First-principles data

Formula & Space group & System & Method & Remark & Result \\
\hline
monoclinic scandium oxide & - & Zr$_{\mathrm{Sc}}$ center, Wyckoff site 4i, x = 0.14, y = 0, z = 0.49 & r2SCAN with HSE06 band edges & further charges may be stable & zero phonon line (hole capture at charge 0) 4.56 eV; relaxation energy (hole capture at charge 0) 0.46 eV; mean phonon energy (hole capture at charge 0) 72 meV; lower bound on the Huang Rhys factor (hole capture at charge 0) 6.5; classical barrier to nonradiative capture (hole capture at charge 0) 9.05 eV; emission peak if radiative (hole capture at charge 0) 4.10 eV \\
HKNa$_{2}$O$_{2}$ & I4mm & N$_{\mathrm{O}}$ center, Wyck. 2a, frac. coords. 0 0 0.36 & r2SCAN with HSE06 band edges & - & zero phonon line (electron capture at charge 0) 2.05 eV; relaxation energy (electron capture at charge 0) 1.18 eV; mean phonon energy (electron capture at charge 0) 76 meV; lower bound on the Huang Rhys factor (electron capture at charge 0) 15.7; classical barrier to nonradiative capture (electron capture at charge 0) 0.16 eV; emission peak if radiative (electron capture at charge 0) 0.86 eV \\
RbGaCr2O8 & C2/m & O vacancy, site 8j at 0.02 0.25 0.33 & r2SCAN with HSE06 band edges & further charges may be stable & zero phonon line (electron capture at charge +2) 1.91 eV; emission peak if radiative (electron capture at charge +2) 1.28 eV \\
O$_{8}$SeTe$_{3}$ & P$\bar{1}$ & S$_{\mathrm{O}}$ center, Wyckoff site 2i, x = 0.32, y = 0.36, z = 0.07 & r2SCAN+rVV10 with HSE06 band edges & further charges may be stable & zero phonon line (hole capture at charge -2) 2.36 eV; mean phonon energy (hole capture at charge -2) 41 meV \\
BaGe$_{2}$P$_{2}$ & P4$_{2}$mc & O$_{\mathrm{P}}$ center & r2SCAN with HSE06 band edges & - & zero phonon line (electron capture at charge 0) 0.66 eV; relaxation energy (electron capture at charge 0) 0.35 eV; mean phonon energy (electron capture at charge 0) 23 meV; lower bound on the Huang Rhys factor (electron capture at charge 0) 15.3; classical barrier to nonradiative capture (electron capture at charge 0) 0.07 eV \\
Ag$_{2}$BaF$_{6}$Pd & C2/m & Ba$_{\mathrm{Ag}}$ center & r2SCAN with HSE06 band edges & further charges may be stable & zero phonon line (hole capture at charge 0) 1.70 eV; classical barrier to nonradiative capture (hole capture at charge 0) 0.03 eV \\
BaO$_{21}$V$_{8}$ & P$\bar{1}$ & Ni$_{\mathrm{V}}$ center, Wyckoff site 2i, x = 0.46, y = 0.18, z = 0.08 & r2SCAN with HSE06 band edges & further charges may be stable & zero phonon line (electron capture at charge +2) 1.27 eV; relaxation energy (electron capture at charge +2) 1.21 eV; mean phonon energy (electron capture at charge +2) 53 meV; classical barrier to nonradiative capture (electron capture at charge +2) 0.00 eV \\
aluminum arsenide & - & Ti$_{\mathrm{Al}}$ center & r2SCAN with HSE06 band edges & - & zero phonon line (electron capture at charge +1) 1.08 eV; relaxation energy (electron capture at charge +1) 0.16 eV; mean phonon energy (electron capture at charge +1) 41 meV; lower bound on the Huang Rhys factor (electron capture at charge +1) 3.8; classical barrier to nonradiative capture (electron capture at charge +1) 1.38 eV; emission peak if radiative (electron capture at charge +1) 0.93 eV \\